At the DFT-r2SCAN level, ordered NaBr₀.₅Cl₀.₅ (R3̄m, no. 166) shows a conventional cell volume (hexagonal axes) of 289.6 Å³, a number of atoms in the cell of 12 and a volume per atom of 24.13 Å³.
According to DFT-r2SCAN, Pd₂PtAu₆ (C2/m, no. 12) has a conventional cell volume (18 atoms) of 302.6 Å³.
According to DFT-r2SCAN, Mg2VN3 (Cmcm) has a conventional cell volume of 268.1 Å³ and a number of atoms in the cell of 24.
According to DFT-PBEsol, HfGe₂SiO₈ (P2/m, no. 10) has a conventional cell volume (12 atoms) of 116.9 Å³.
At the optB88-vdW level, Cd₃Zn₂Se₄Te (R3m, no. 160) shows a conventional cell volume (hexagonal axes, 30 atoms) of 860.9 Å³ and a volume per atom of 28.70 Å³.
At the r2SCAN+rVV10 level, K₃InNp₂S₆ (C2/m, no. 12) shows a conventional cell volume (Z = 2) of 627.4 Å³ and a volume per atom of 26.14 Å³.
At the r2SCAN+U level, LiVHP₂O₇ (P1̄, no. 2) shows a conventional cell volume of 251.3 Å³ and a number of atoms in the cell of 24.
According to PET-OMat-S (machine-learned potential), Mn₅Al₆ (Immm, no. 71) has a conventional cell volume (Z = 2) of 303.8 Å³ and a volume per atom of 13.81 Å³.
According to DFT-r2SCAN, YGaO2S (P4mm) has a conventional cell volume of 77.08 Å³, a number of atoms in the cell of 5 and a volume per atom of 15.42 Å³.
According to PBEsol+U, ScAuO₂ (R3̄m, no. 166) has a conventional cell volume (hexagonal axes, 12 atoms) of 162.5 Å³.
According to DFT-PBE, BaSrFeBiSe₆ (F4̄3m, no. 216) has a conventional cell volume of 1146 Å³ and a number of atoms in the cell of 40.
According to DFT-r2SCAN, Na2V3SeS6 (Amm2) has a conventional cell volume of 437.8 Å³ and a number of formula units Z of 2.
At the r2SCAN+rVV10 level, GeS₂ (P4₂/nmc, no. 137) shows a conventional cell volume of 132.8 Å³ and a number of formula units Z of 2.
At the DFT (LDA) level, NbRh (P4/mmm, no. 123) shows a conventional cell volume of 30.02 Å³ and a number of formula units Z of 1.
According to DFT-PBEsol, KSbF₆ (Fm3̄m, no. 225) has a conventional cell volume of 740.9 Å³ and a number of atoms in the cell of 32.
At the r2SCAN+D3(BJ) level, TiReS₃Se (P3m1, no. 156) shows a conventional cell volume (Z = 1) of 113.1 Å³.
According to r2SCAN+rVV10, Lu₂(CN₂)₃ (R32, no. 155) has a conventional cell volume (hexagonal axes, 33 atoms) of 494.3 Å³.
According to DFT-r2SCAN, La₂AuZn₃ (Pmm2, no. 25) has a conventional cell volume of 138.7 Å³ and a number of atoms in the cell of 6.
At the DFT-r2SCAN level, Ra2CeAg5S6 (C2/m) shows a conventional cell volume of 686.6 Å³, a number of atoms in the cell of 28 and a volume per atom of 24.52 Å³.
According to DFT-r2SCAN, GeF₃ (Fm3̄m, no. 225) has a conventional cell volume of 522.2 Å³ and a number of atoms in the cell of 32.
According to r2SCAN+rVV10, Ta₃Ir₃Bi₂ (Cm, no. 8) has a conventional cell volume of 3330 Å³ and a number of formula units Z of 20.
According to HISS, AuGeSb (P2₁3, no. 198) has a conventional cell volume of 260.9 Å³ and a number of formula units Z of 4.
At the optPBE-vdW level, Nb3Cr (P4/mmm) shows a conventional cell volume of 66.13 Å³ and a number of formula units Z of 1.
According to MACE-MPA-0 (machine-learned potential), Sr₃Sc₄O₉ (R3, no. 146) has a conventional cell volume (hexagonal axes, 48 atoms) of 676.4 Å³.